Calculated properties

r2SCAN+rVV10 and r2SCAN run on gallium telluride (Ga7Te10) [R32, No. 155] finished: maximum TSM electromechanical coupling k² = 0.1 %, max. e31,f (clamped film) = 0.06 C/m², maximum thin-film energy harvesting figure of merit = 0 GPa